[r2SCAN] intermetallic Pr2ZnBi4 (space group P-4m2, no. 115) (remark: 4f moments left out): magnetic moment = 0.00 μB per formula unit
[vdW-DF-cx] Sb(SeO3)F3 (space group P-1, no. 2): magnetic moment per formula unit = 0.00 μB
[r2SCAN+rVV10] PtIn2GeS5 (space group P4/mmm, no. 123): magnetic moment = 0.00 μB/formula unit
[r2SCAN+rVV10] B2 TiCo (space group Pm-3m, no. 221): net moment per formula unit = 0.89 μB